{"compound": "La2Ni2Cd3 (111) surface", "space_group": "Cmmm", "system": "spin-unpolarized", "method": "DFT (r2SCAN)", "work function [eV]": 3.16}
{"compound": "UPu4S10", "space_group": "I4/m", "method": "DFT (r2SCAN)", "magnetisation [T]": 0.62}
{"compound": "CaMg3C6", "space_group": "Pm", "method": "DFT (r2SCAN)", "volume [Å³/atom]": 13.6}
{"compound": "CuMg2O3", "space_group": "P4/nmm", "method": "r²SCAN+U+rVV10", "volume [Å³/atom]": 9.3}
{"compound": "C12H8Br2CuN2O5", "space_group": "P-1", "method": "r²SCAN+rVV10", "hole mass (along a) [m_e]": 46}
{"compound": "a-As0.49Te0.4Se0.11", "method": "r²SCAN+rVV10", "remark": "a learned potential made the glass", "mean Born charge (As) [e]": 0.79, "mean Born charge (Se) [e]": -1.57, "mean Born charge (Te) [e]": -0.56}
{"compound": "Ca2RhPd", "space_group": "P4/mmm", "method": "DFT (r2SCAN)", "mean Bader charge (Ca) [e]": 1.29, "mean Bader charge (Rh) [e]": -1.38, "mean Bader charge (Pd) [e]": -1.20}
{"compound": "HfZrBiP", "space_group": "P-3m1", "method": "DFT (r2SCAN)", "absorption of a small sphere in water (400 to 700 nm) [μm²/μm³]": 12, "absorption of a small sphere in water (700 to 1350 nm) [μm²/μm³]": 5.6}
{"compound": "hafnium monosilicide", "space_group": "Cmcm", "experimental value": "HfSi (Pnma): formation enthalpy = -34 kcal/mol, or -0.737 eV/atom (298 K, listed as formation energy)", "method": "hybrid DFT (HSE06)", "remark": "doubtful: it includes the strain energy of another functional's geometry", "energy of formation [eV/atom]": -0.89}
{"compound": "Mg2Lu2O5", "space_group": "P63/mmc", "method": "hybrid DFT (HSE06)", "computed smallest direct gap [eV]": 4.348, "hole mass (harmonic mean over directions) [m_e]": 1.586, "median energy of the optical transitions [eV]": 11.07}
{"compound": "K4Ca4AsP3", "space_group": "I4mm", "method": "DFT (r2SCAN)", "mean electron mass [m_e]": 0.31}
{"compound": "Na2CeO3", "space_group": "C2/c", "method": "DFT (r2SCAN)", "bulk modulus [GPa]": 69}
{"compound": "Ti2Al", "space_group": "P-62m", "method": "PET-OMat-S (machine-learned potential)", "volume [Å³/atom]": 16.9}
{"compound": "I23 Bi12GeO20 (100) covered by Fm-3m NaF (100)", "method": "r²SCAN+rVV10", "work of separation [J/m²]": 0.405, "shortest distance across [Å]": 2.20, "interface dipole [eV]": -0.750}
{"compound": "YRh2Zn3", "space_group": "Cmcm", "method": "DFT (r2SCAN)", "reflectance (450 nm) [%]": 46, "reflectance (550 nm) [%]": 55, "reflectance (633 nm) [%]": 59, "reflectance (650 nm) [%]": 59}
{"compound": "Y3VO6", "space_group": "R-3", "method": "r²SCAN+U", "shear modulus [GPa]": 25.7, "Young's modulus [GPa]": 73.2, "Poisson ratio": 0.42, "density [g/cm³]": 5.05, "hydrostatic bulk modulus [GPa]": 158, "universal anisotropy index": 21}
{"compound": "RbAuGeS3", "space_group": "C2/m", "method": "r²SCAN+rVV10", "electron mass (along b) [m_e]": 0.25, "electron mass (along c) [m_e]": 1.1, "electron mass (normal to the bc plane) [m_e]": 1.6}
{"compound": "magnesium molybdate", "space_group": "Cmcm", "system": "absolute temperature 300 K", "method": "DFT (r2SCAN)", "median free path (heat carriers) [nm]": 23, "median speed (heat carriers) [km/s]": 3.0, "median lifetime (heat carriers) [ps]": 7.9}
{"compound": "Ca3Ir2Sn4", "space_group": "C2/m", "method": "DFT (r2SCAN)", "permittivity at 633 nm (ε1)": -0.91, "permittivity at 633 nm (ε2)": 13}
{"compound": "Cs3(HSeO4)(SeO4)", "space_group": "P21/m", "method": "DFT (r2SCAN)", "electron density of states mass [m_e]": 0.61, "effective density of conduction states at 300 K [per cm³]": 1.2e+19, "distance to the next conduction band [eV]": 0.61, "hole density of states mass [m_e]": 32, "effective density of valence states at 300 K [per cm³]": 4.6e+21, "distance to the next valence band [eV]": 0.00}
{"compound": "TiMn2O6", "space_group": "P-31m", "method": "r²SCAN+rVV10", "remark": "not the ground state", "largest spin moment on one atom [μB]": 2.578}
{"compound": "AgCuZnGeTe4", "space_group": "I-4", "method": "SevenNet-0 (machine-learned potential)", "lowest optical phonon at the zone centre (negative if imaginary) [cm⁻¹]": 38.42}
{"compound": "Fm-3m Cu (110) deposited on I-42d CdSnAs2 (110), lattice match 3", "method": "r²SCAN+rVV10 with HSE06 band edges", "remark": "this method failed a lab check: a barrier's change between two metals on one substrate", "electron barrier [eV]": -0.214, "hole barrier [eV]": 0.405}
{"compound": "Sc10Ga3Te3", "space_group": "P-62m", "method": "r²SCAN+rVV10", "density [g/cm³]": 5.04, "energy above competing phases [meV/atom]": 19, "cohesive energy [eV/atom]": 4.51, "states at Fermi level [per eV per atom]": 0.57}
{"compound": "Tl2Ba3SrCu2HgO10", "space_group": "I4mm", "method": "hybrid DFT (HSE06)", "sizes of the largest moments within atomic spheres (Cu) [μB]": 0.66}
{"compound": "CsHoCdTe3", "space_group": "Cmcm", "system": "Zr replacing Ho (Zr(Ho))", "method": "r²SCAN+rVV10 with HSE06 band edges", "emission width at 300 K (hole capture at charge 0) [eV]": 0.29}
{"compound": "K3Er2SbTe6", "space_group": "C2/m", "method": "r²SCAN+rVV10", "remark": "4f levels left out", "energy above hull [meV/atom]": 2, "density [g/cm³]": 5.36, "formation energy with spin-orbit coupling [eV/atom]": -1.280}
{"compound": "PbTa2V2O11", "space_group": "R-3m", "system": "holes", "method": "r²SCAN+SOC", "Seebeck coefficient at 600 K (doping 1e+18 per cm³) [μV/K]": 763, "Seebeck coefficient at 600 K (doping 1e+19 per cm³) [μV/K]": 565, "Seebeck coefficient at 600 K (doping 1e+20 per cm³) [μV/K]": 370, "Seebeck coefficient at 600 K (doping 1e+21 per cm³) [μV/K]": 191}
{"compound": "Al6P5As", "space_group": "P3m1", "system": "at 1.5 gigapascals", "method": "DFT (r2SCAN)", "change in volume [%]": -1.627}
{"compound": "Ca3AlBi3", "space_group": "Cmce", "method": "r²SCAN+rVV10", "mean Bader charge (Ca) [e]": 1.41, "mean Bader charge (Al) [e]": 1.32, "mean Bader charge (Bi) [e]": -1.85}
{"compound": "CaY2Au6", "space_group": "P6/mmm", "method": "DFT (r2SCAN)", "resistivity times mean free path along worst axis [×10⁻¹⁶ Ω m²]": 20.7}
{"compound": "Ba3PbZr2O9", "space_group": "P-3m1", "method": "r²SCAN+SOC", "valence spin splitting [meV]": 0.00, "valence spin splitting coefficient α [eV Å]": 0.00, "conduction spin splitting [meV]": 0.00, "conduction spin splitting coefficient α [eV Å]": 0.00}